Computed values

## MgO6Sc2Sn [R3], substitutional Cu impurity at the Mg site, substitution level 1/4
HSE06 hybrid DFT results
remark: doubtful
computed maximum gap around the Fermi energy: 3.146 eV

## Cs2S [P6_3/mmc]
r2SCAN+rVV10 results
energy above the convex hull: 34 meV per atom
E_coh per atom: 2.79 eV per atom
calculated density: 4.47 g cm⁻³
expt.: Cs2S (Pnma): cohesive energy = 2.74 eV per atom (heats of formation), density = 4.19 g/cm³ (direct density measurement)

## YZr2Cu4Ge4 [Immm]
r2SCAN meta-GGA results
average QTAIM charge of Y: 1.62 e
average QTAIM charge of Zr: 1.53 e
average QTAIM charge of Cu: -0.24 e
average QTAIM charge of Ge: -0.93 e

## Ta2Te3 [C2/m], at 600 K
r2SCAN+rVV10 results
median velocity of phonons carrying heat along the best-conducting direction: 1.7 km/s
median phonon scattering time for heat-carrying modes in the direction of best heat conduction: 9.7 ps